## LaTiAlGe2 (No. 119)
r²SCAN results
ΔE_hull: 85 meV atom⁻¹
E_coh: 4.67 eV per atom
density of states at the Fermi energy: 0.51 per eV per atom
Sommerfeld parameter γ from the bare DOS at EF: 6.00 mJ/(mol K²)
density: 5.87 g/cc

## LiYS2 (No. 166)
r²SCAN results
50 K vibrational entropy: 8.0 J/(mol K)
100 K vibrational entropy: 32.4 J/(mol K)
200 K vibrational entropy: 81.2 J/(mol K)
298 K vibrational entropy: 116.4 J/(mol K)
600 K vibrational entropy: 183.2 J/(mol K)
1000 K vibrational entropy: 233.6 J/(mol K)

## amorphous Si93Zr7 oxynitride with 76% N
r2SCAN+rVV10 results
remark: a learned potential made the glass
S_vib at T = 300 K: 1.34 k_B per atom
phonon zero-point energy: 107 meV atom⁻¹

## Mg5Rh6P (No. 71)
r²SCAN results
ΔE_hull: 0.0 meV atom⁻¹
E_coh: 4.33 eV per atom
density of states at the Fermi energy: 0.30 per eV per atom
Sommerfeld parameter γ from the bare DOS at EF: 8.4 mJ/(mol K²)
density: 7.52 g/cc